Simulation summary

Within DFT (LDA), Ba2Sr2Ag in P4/mmm is found to have a cell volume V of 237.8 Å³ and a number of atoms in the cell of 5. InGaN2 in P-4m2 was studied in GFN1-xTB (tight binding), where its cell volume V (4 atoms) equals 59.33 Å³ and its volume per atom equals 14.83 Å³. rock-salt BaS in Fm-3m, no. 225 was studied in DFT-r2SCAN, where its cell volume V (8 atoms) equals 264.8 Å³. YSeF in P63/mmc, no. 194 was studied in DFT-HSE06, where its cell volume V (6 atoms) equals 109.3 Å³. Within MACE-MPA-0 (machine-learned potential), D022 VNi3 is found to have a cell volume V (Z = 2) of 90.67 Å³ and a volume per atom of 11.33 Å³. Within DFT-r2SCAN, Zr19Te20 (zirconium telluride) in P63/mmc, no. 194 is found to have a cell volume V (Z = 2) of 1934 Å³. Within r2SCAN+rVV10, BaCu2S2 in I4/mmm is found to have a cell volume V of 187.9 Å³, a number of formula units Z of 2 and a volume per atom of 18.79 Å³. the Y-Ni-In-Sn compound Y4Ni2InSn4 in C2/m, no. 12 was studied in DFT-r2SCAN, where its cell volume V (Z = 2) equals 508.9 Å³. Au3Ge (gold germanide) in Pm-3m, no. 221 was studied in DFT-r2SCAN, where its cell volume V equals 71.36 Å³ and its number of formula units Z equals 1. Within revPBE0, BiGaO3 (bismuth gallium oxide) in Cm, no. 8 is found to have a cell volume V of 134.8 Å³ and a number of formula units Z of 2. NaLiBa2P2 (sodium lithium barium phosphide) in P-62m, no. 189 was studied in PET-OMat-S (machine-learned potential), where its cell volume V equals 497.3 Å³, its number of formula units Z equals 3 and its volume per atom equals 27.63 Å³. AlCl3 (aluminum chloride) in C2/m, no. 12 was studied in DFT-PBE, where its cell volume V (Z = 4) equals 429.0 Å³. Within PBE+D3(BJ), Ga2AlN3 in R3 is found to have a cell volume V (hexagonal axes, 36 atoms) of 405.9 Å³. the Sc-Pd-Au compound Sc2PdAu in P4/mmm, no. 123 was studied in r2SCAN+SOC, where its cell volume V (4 atoms) equals 74.24 Å³. Within DFT-r2SCAN, Li3NdSb2 (lithium neodymium antimonide) in P-3m1, no. 164 is found to have a cell volume V of 134.4 Å³ and a number of atoms in the cell of 6. Li2CaGe (lithium calcium germanide) in Fm-3m, no. 225 was studied in MACE-MPA-0 (machine-learned potential), where its cell volume V equals 294.2 Å³, its number of formula units Z equals 4 and its volume per atom equals 18.39 Å³. Cs2AcLaSe2S2 in P2/m, no. 10 was studied in rev-vdW-DF2, where its cell volume V (Z = 1) equals 281.5 Å³ and its volume per atom equals 35.19 Å³. Rb2YSbTe4 in P2/m, no. 10 was studied in DFT-PBEsol, where its cell volume V (Z = 1) equals 290.0 Å³ and its volume per atom equals 36.25 Å³. Within DFT-r2SCAN, GaHfTa2N2 in P63/mmc is found to have a cell volume V of 157.3 Å³ and a number of formula units Z of 2. ordered Na0.375Li0.625F in F222, no. 22 was studied in DFT-PBEsol, where its cell volume V equals 626.6 Å³ and its number of atoms in the cell equals 64. GaSi2P3 in P4/m, no. 83 was studied in DFT-r2SCAN, where its cell volume V equals 502.1 Å³, its number of atoms in the cell equals 24 and its volume per atom equals 20.92 Å³. YOs3B2 in P6/mmm was studied in r2SCAN+SOC, where its cell volume V equals 79.93 Å³ and its number of formula units Z equals 1. NaAgPtBr6 (sodium silver platinum bromide) in P312, no. 149 was studied in DFT-r2SCAN, where its cell volume V (9 atoms) equals 267.6 Å³. the Ta-Mn-Pt compound TaMn4Pt in F-43m, no. 216 was studied in DFT-r2SCAN, where its cell volume V equals 328.6 Å³ and its number of formula units Z equals 4.